Computed values

[SG4] SrPdO3 [P6322, No. 182]: unit cell volume (Z = 2) = 150.5 Å³, volume per atom = 15.05 Å³
[r2SCAN meta-GGA] Ti5Mo [P4/mmm]: unit cell volume = 101.3 Å³, number of atoms in the cell = 6
[r2SCAN+rVV10] C10H12O3N2 [P1, No. 1]: volume of the conventional unit cell (27 atoms) = 263.2 Å³
[PET-OMat-S (machine-learned potential)] δ-Ni2Al3: unit-cell volume (5 atoms) = 69.02 Å³, volume per atom = 13.80 Å³
[DFT (PBE)] Ba2GaSe4 [P21/c, No. 14]: volume of the unit cell (56 atoms) = 1771 Å³, volume per atom = 31.63 Å³
[r2SCAN meta-GGA] Fe6O [P-31m]: unit cell volume (7 atoms) = 80.93 Å³, volume per atom = 11.56 Å³
[r2SCAN-L] TiRhPtAl [I-4m2, No. 119]: cell volume (Z = 2) = 117.0 Å³
[WC] GaAlSb2 [R3m, No. 160]: volume of the conventional unit cell (hexagonal axes) = 345.8 Å³, number of formula units Z = 3, volume per atom = 28.82 Å³
[r2SCAN meta-GGA] BiO2 [I41/amd, No. 141]: unit cell volume (12 atoms) = 210.9 Å³
[vdW-DF2] Ba2Sr2P2O [I4/mmm]: conventional cell volume = 427.5 Å³, number of atoms in the cell = 14
[HSE06 hybrid DFT] MoNAs [C2/m]: unit-cell volume (Z = 4) = 162.2 Å³, volume per atom = 13.51 Å³
[DFT (PBEsol)] GaB2AsSb2 [Imm2, No. 44]: cell volume = 232.2 Å³, number of atoms in the cell = 12